crystal  symmetry  case  method  result
NaGe2N3  Cmc2_1  holes  r2SCAN + spin-orbit coupling  peak τ-scaled power factor σS²/τ at 300 K 29 ×10¹⁰ W/(m K² s); peak τ-scaled power factor σS²/τ at 600 K 44 ×10¹⁰ W/(m K² s); peak τ-scaled power factor σS²/τ at 900 K 46 ×10¹⁰ W/(m K² s)
Al2CO  R-3m  -  r2SCAN  E_f -1.4 eV per atom